Simulation summary

Within r2SCAN meta-GGA, BaSO3 (Pm) is found to have a mean atoms-in-molecules (AIM) charge on Ba of 1.69 e, a mean atoms-in-molecules (AIM) charge on S of 2.58 e and a mean atoms-in-molecules (AIM) charge on O of -1.42 e. La2RhZn (P2_1/m) was studied in r2SCAN meta-GGA, where its PDOS(EF) of lanthanum 5d orbitals per eV per atom of La equals 0.84, its PDOS(EF) of lanthanum 4f orbitals per eV per atom of La equals 0.083, its PDOS(EF) of rhodium 4d orbitals per eV per atom of Rh equals 0.20 and its PDOS(EF) of zinc 3d orbitals per eV per atom of Zn equals 0.008. Within r2SCAN meta-GGA, NiPt3Si4 (P2_1/m) (at T = 300 K) is found to have a phonon frequency below which 50% of the heat is carried of 53 1/cm and a phonon frequency below which 90% of the heat is carried of 134 1/cm. Within HSE06 hybrid DFT, the Sr3Ge2As4(010) surface (P2_1/c) (Sr2As-terminated, with As beneath, from the bulk band edges) is found to have a surface IP of 4.28 eV. NaLiCdI4 (P2/m) was studied in DFT (PBEsol), where its average electronic part of the relative permittivity equals 4.348 and its long-wavelength index of refraction (isotropic average) equals 2.085. Bi4GeS7 (Cm) was studied in r2SCAN and r2SCAN+rVV10, where its highest frozen-ion linear electro-optic coefficient equals 2.16 pm/V. Within HSE06 hybrid DFT, the neutral point defect H_i in Ir4Ga3Al (P4/mmm) (32-atom supercell, referenced to the pure elements) (remark: doubtful: it includes the strain energy of another functional's geometry) is found to have a formation energy of 1.10 eV. Sm5Nb2O12 (C2/m) was studied in r2SCAN meta-GGA, where its electron effective mass for density of states calculations equals 11 m₀, its effective conduction band density of states (300 K) equals 9.1e+20 cm^-3, its energy offset of the next same-spin conduction band equals 0.40 eV, its hole effective mass mh* equals 8.0 m₀, its mh* (DOS) equals 11 m₀ and its valence band effective density of states Nv at room temperature equals 8.9e+20 cm^-3.